CoIrSc2 (I41/amd, No. 141) by GGA-PBEsol → unit-cell volume (Z = 8) 495.4 Å³
Bi2SnZn (I-42d, No. 122) by r2SCAN meta-GGA → unit-cell volume (16 atoms) 555.2 Å³
Co3O4 (P63mc, No. 186) by r2SCAN meta-GGA → unit-cell volume (Z = 4) 258.7 Å³, volume per atom 9.240 Å³
TiTaNbIr (F-43m) by r2SCAN meta-GGA → unit-cell volume (Z = 4) 258.3 Å³
Hf3C2O (C2/m, No. 12) by r2SCAN meta-GGA → unit-cell volume 295.4 Å³, number of formula units Z 4, volume per atom 12.31 Å³
Bi2SeS2 (R-3m, No. 166) by rev-vdW-DF2 → unit-cell volume (hexagonal axes) 408.0 Å³, number of formula units Z 3
Zn4S3Te (R3m, No. 160) by GGA-PBEsol → unit-cell volume (hexagonal axes, 24 atoms) 510.6 Å³
MoW2 (Cmcm, No. 63) by PET-MAD-S 1.6 (machine-learned potential) → unit-cell volume 190.8 Å³, number of formula units Z 4
Ir2Sr2O5 (P4/mmm, No. 123) by MACE-MPA-0 (machine-learned potential) → unit-cell volume 125.0 Å³, number of formula units Z 1, volume per atom 13.89 Å³
BeGeP2 (R3m, No. 160) by MACE-MPA-0 (machine-learned potential) → unit-cell volume (hexagonal axes, Z = 3) 212.6 Å³
Hf3SrBaO8 (Cm, No. 8) by HSE06 hybrid DFT → unit-cell volume (26 atoms) 410.5 Å³, volume per atom 15.79 Å³
TaPtSe4 (C2/m, No. 12) by r2SCAN+rVV10 → unit-cell volume (12 atoms) 274.2 Å³